Simulation summary

MnP-type IrSi (Pnma) by DFT (PBE) => unit cell volume 115.1 Å³, number of formula units Z 4